Calculated properties

Formula  Symmetry  Theory  Result
monoclinic PtSb  P2_1/m  r2SCAN  interband ε2 (0.5 eV) 48; interband ε2 (0.75 eV) 38; interband ε2 (1 eV) 32; interband ε2 (1.25 eV) 26; interband ε2 (1.5 eV) 23; interband ε2 (2 eV) 21
monoclinic Zr6Ir5Pd  P2/m  r2SCAN  interband ε2 (3 eV) 12; interband ε2 (5 eV) 13
rhombohedral PdPt2Sn4  R-3m  r2SCAN  interband ε2 (0.5 eV) 35; interband ε2 (0.75 eV) 45; interband ε2 (1 eV) 30; interband ε2 (1.25 eV) 28; interband ε2 (1.5 eV) 19; interband ε2 (2 eV) 16
tetragonal Fe5Co2  I4/mmm  r2SCAN  interband ε2 (3 eV) 18; interband ε2 (5 eV) 5.2
Sc6Ru2Al  Immm  r2SCAN  interband ε2 (0.5 eV) 73; interband ε2 (0.75 eV) 49; interband ε2 (1 eV) 41; interband ε2 (1.25 eV) 35; interband ε2 (1.5 eV) 31; interband ε2 (2 eV) 22
Ta2Ni9Zn  P4/mmm  r2SCAN  interband ε2 (0.5 eV) 7.5; interband ε2 (0.75 eV) 24; interband ε2 (1 eV) 47; interband ε2 (1.25 eV) 63; interband ε2 (1.5 eV) 54; interband ε2 (2 eV) 36
cubic TiTaNbW  F-43m  r2SCAN  interband ε2 (0.5 eV) 133; interband ε2 (0.75 eV) 56; interband ε2 (1 eV) 25; interband ε2 (1.25 eV) 14; interband ε2 (1.5 eV) 13; interband ε2 (2 eV) 15
tetragonal Nb4WGe3  I4/mcm  r2SCAN  interband ε2 (3 eV) 18; interband ε2 (5 eV) 13